{"formula": "cubic C1 Ti3 Zn3", "sg": "Fd-3m, #227", "xc": "DFT-r2SCAN", "ΔE_hull [meV per atom]": 0.0, "atomisation energy per atom [eV/atom]": 4.25, "DOS(E_F) [per eV per atom]": 0.52, "band value of the electronic specific heat coefficient [mJ/(mol K²)]": 8.61, "D_calc [g/cm³]": 6.15}